{"formula": "AgNi(O2)2", "sg": "P-1, triclinic", "xc": "r²SCAN+U", "mean Bader basin volume V_Bader of Ag [Å3]": 15.2, "mean Bader basin volume V_Bader of Ni [Å3]": 9.1, "mean Bader basin volume V_Bader of O [Å3]": 10.0}
{"formula": "ordered Ba0.5Ca0.5Mg0.5Zn0.5", "sg": "F-43m, cubic", "xc": "DFT (r2SCAN)", "mean Bader basin volume V_Bader of Ba [Å3]": 32.0, "mean Bader basin volume V_Bader of Ca [Å3]": 19.0, "mean Bader basin volume V_Bader of Mg [Å3]": 38.8, "mean Bader basin volume V_Bader of Zn [Å3]": 40.9}
{"formula": "BaHfSeS2", "sg": "P4/mmm, tetragonal", "xc": "r²SCAN+rVV10", "mean Bader basin volume V_Bader of Ba [Å3]": 27.9, "mean Bader basin volume V_Bader of Hf [Å3]": 12.0, "mean Bader basin volume V_Bader of Se [Å3]": 31.8, "mean Bader basin volume V_Bader of S [Å3]": 28.6}
{"formula": "paraelectric LiNbO3", "sg": "R-3c", "xc": "DFT (r2SCAN)", "mean Bader basin volume V_Bader of Li [Å3]": 3.3, "mean Bader basin volume V_Bader of Nb [Å3]": 8.8, "mean Bader basin volume V_Bader of O [Å3]": 13.7}
{"formula": "Ag2CuBr2Cl", "sg": "Cmc2_1, orthorhombic", "xc": "r²SCAN+rVV10", "mean Bader basin volume V_Bader of Ag [Å3]": 20.5, "mean Bader basin volume V_Bader of Cu [Å3]": 13.7, "mean Bader basin volume V_Bader of Br [Å3]": 28.4, "mean Bader basin volume V_Bader of Cl [Å3]": 24.4}
{"formula": "Ti6RuBi2", "sg": "P-62m, hexagonal", "xc": "DFT (r2SCAN)", "mean Bader basin volume V_Bader of Ti [Å3]": 13.2, "mean Bader basin volume V_Bader of Ru [Å3]": 27.2, "mean Bader basin volume V_Bader of Bi [Å3]": 31.2}
{"formula": "CoO2", "sg": "Pnma, orthorhombic", "xc": "r²SCAN+U", "mean Bader basin volume V_Bader of Co [Å3]": 6.7, "mean Bader basin volume V_Bader of O [Å3]": 11.0}
{"formula": "KCaBiCl6", "sg": "P-31c", "xc": "r²SCAN+rVV10", "mean Bader basin volume V_Bader of K [Å3]": 21.8, "mean Bader basin volume V_Bader of Ca [Å3]": 13.1, "mean Bader basin volume V_Bader of Bi [Å3]": 20.3, "mean Bader basin volume V_Bader of Cl [Å3]": 36.4}
{"formula": "CaPb(BO3)2", "sg": "R-3", "xc": "DFT (r2SCAN)", "mean Bader basin volume V_Bader of Ca [Å3]": 11.9, "mean Bader basin volume V_Bader of Pb [Å3]": 13.5, "mean Bader basin volume V_Bader of B [Å3]": 1.6, "mean Bader basin volume V_Bader of O [Å3]": 14.7}
{"formula": "CsYCdSe3", "sg": "Cmcm, orthorhombic", "xc": "r²SCAN+rVV10", "mean Bader basin volume V_Bader of Cs [Å3]": 37.9, "mean Bader basin volume V_Bader of Y [Å3]": 15.3, "mean Bader basin volume V_Bader of Cd [Å3]": 20.0, "mean Bader basin volume V_Bader of Se [Å3]": 37.7}
{"formula": "RbSc5S8", "sg": "C2/m", "xc": "DFT (r2SCAN)", "mean Bader basin volume V_Bader of Rb [Å3]": 29.2, "mean Bader basin volume V_Bader of Sc [Å3]": 10.1, "mean Bader basin volume V_Bader of S [Å3]": 30.0}
{"formula": "CrAu14Ge", "sg": "Amm2, orthorhombic", "xc": "DFT (r2SCAN)", "mean Bader basin volume V_Bader of Cr [Å3]": 11.6, "mean Bader basin volume V_Bader of Au [Å3]": 18.0, "mean Bader basin volume V_Bader of Ge [Å3]": 15.8}